Simulation summary

TiFe6Si5 (Immm)
functional: DFT-r2SCAN
shear modulus μ: 169 GPa
tensile modulus: 419 GPa
Poisson's ratio: 0.24
density ρ: 6.90 g/cm^3
bulk modulus under hydrostatic loading: 269 GPa
AU: 0.02

Pd8InSb2 (C2/m)
functional: DFT-r2SCAN
shear modulus μ: 33.6 GPa
tensile modulus: 93.4 GPa
Poisson's ratio: 0.39
density ρ: 10.9 g/cm^3
bulk modulus under hydrostatic loading: 138 GPa
AU: 1.3

Cu2Au3Zn2 (C2/m)
functional: DFT-r2SCAN
shear modulus μ: 32.9 GPa
tensile modulus: 91.2 GPa
Poisson's ratio: 0.39
density ρ: 13.3 g/cm^3
bulk modulus under hydrostatic loading: 132 GPa
AU: 1.2

Rb2LiVS4 (Fddd)
functional: r2SCAN+rVV10
shear modulus μ: 9.7 GPa
tensile modulus: 24.7 GPa
Poisson's ratio: 0.28
density ρ: 2.73 g/cm^3
bulk modulus under hydrostatic loading: 18.2 GPa
AU: 0.82

MnNi3Ga (Immm)
functional: DFT-r2SCAN
shear modulus μ: 76 GPa
tensile modulus: 199 GPa

Th8GeSi7 (Cm)
functional: DFT-r2SCAN
shear modulus μ: 34 GPa
tensile modulus: 91 GPa

α-Na2UO4
functional: r2SCAN+rVV10
shear modulus μ: 39 GPa
tensile modulus: 99 GPa

Li2SnTeO6 (Pnn2)
functional: DFT-r2SCAN
shear modulus μ: 64 GPa
tensile modulus: 162 GPa

Rb5Te3 (I4/m)
functional: r2SCAN+rVV10
shear modulus μ: 9.5 GPa
tensile modulus: 23.8 GPa
Poisson's ratio: 0.26
density ρ: 4.03 g/cm^3
bulk modulus under hydrostatic loading: 16.2 GPa
AU: 0.11

MgPd2Au (P4/mmm)
functional: DFT-r2SCAN
shear modulus μ: 45.1 GPa
tensile modulus: 122 GPa
Poisson's ratio: 0.35
density ρ: 11.4 g/cm^3
bulk modulus under hydrostatic loading: 139 GPa
AU: 2.5

CuAl2O4 (I41/amd)
functional: r2SCAN+U
shear modulus μ: 94 GPa
tensile modulus: 245 GPa

CrB-type YCo (Cmcm)
functional: DFT-r2SCAN
shear modulus μ: 30.6 GPa
tensile modulus: 80.0 GPa
Poisson's ratio: 0.31
density ρ: 5.87 g/cm^3
bulk modulus under hydrostatic loading: 67.9 GPa
AU: 0.67

Sr3Pd2Ga4 (C2/m)
functional: DFT-r2SCAN
shear modulus μ: 20.2 GPa
tensile modulus: 53.4 GPa
Poisson's ratio: 0.32
density ρ: 5.61 g/cm^3
bulk modulus under hydrostatic loading: 43.6 GPa
AU: 1.3

CsPr2Ag3Te5 (Cmcm)
functional: r2SCAN+rVV10
shear modulus μ: 19 GPa
tensile modulus: 48 GPa

BaPt2In5 (Immm)
functional: DFT-r2SCAN
shear modulus μ: 34 GPa
tensile modulus: 87 GPa

Ba2InUS6 (Pmn21)
functional: DFT-r2SCAN
shear modulus μ: 24 GPa
tensile modulus: 61 GPa

BaCu4S4 (I4/m)
functional: DFT-r2SCAN
shear modulus μ: 27 GPa
tensile modulus: 72 GPa

Cu5Au (Cm)
functional: DFT-r2SCAN
shear modulus μ: 44.3 GPa
tensile modulus: 121 GPa
Poisson's ratio: 0.37
density ρ: 11.3 g/cm^3
bulk modulus under hydrostatic loading: 157 GPa
AU: 1.1

HfRhZn (Cmcm)
functional: DFT-r2SCAN
shear modulus μ: 69.0 GPa
tensile modulus: 182 GPa
Poisson's ratio: 0.32
density ρ: 11.7 g/cm^3
bulk modulus under hydrostatic loading: 166 GPa
AU: 0.22

cubic N2O4
functional: r2SCAN+rVV10
shear modulus μ: 10 GPa
tensile modulus: 24 GPa

Ca3LaAu4 (Im-3m)
functional: DFT-r2SCAN
shear modulus μ: 22.9 GPa
tensile modulus: 61.2 GPa
Poisson's ratio: 0.33
density ρ: 8.94 g/cm^3
bulk modulus under hydrostatic loading: 61.6 GPa
AU: 0.00

NbCo2B2 (I4/mmm)
functional: DFT-r2SCAN
shear modulus μ: 193 GPa
tensile modulus: 477 GPa
Poisson's ratio: 0.24
density ρ: 8.09 g/cm^3
bulk modulus under hydrostatic loading: 300 GPa
AU: 0.20

SrPd2GeAs (I4mm)
functional: DFT-r2SCAN
shear modulus μ: 36.8 GPa
tensile modulus: 97.2 GPa
Poisson's ratio: 0.32
density ρ: 7.52 g/cm^3
bulk modulus under hydrostatic loading: 89.6 GPa
AU: 0.56

ThCu4Al8 (I4/mmm)
functional: DFT-r2SCAN
shear modulus μ: 61.8 GPa
tensile modulus: 157 GPa
Poisson's ratio: 0.27
density ρ: 5.81 g/cm^3
bulk modulus under hydrostatic loading: 115 GPa
AU: 0.03